DFT results

Crystal & Symmetry & Functional & Result \\
\hline
Os2IrHg2Zn & P4/mmm & r2SCAN meta-GGA & unit-cell volume (6 atoms) 95.64 Å³ \\
ordered SnSe0.75S0.25 & No. 221 & DFT (PBE) & volume of the unit cell 216.6 Å³; number of atoms in the cell 8 \\
InBi (indium bismuthide) & No. 194 & WC & volume of the unit cell (4 atoms) 122.0 Å³; volume per atom 30.51 Å³ \\
C17H16BrNO3S & No. 2 & r²SCAN+rVV10 & unit cell volume (Z = 2) 766.7 Å³ \\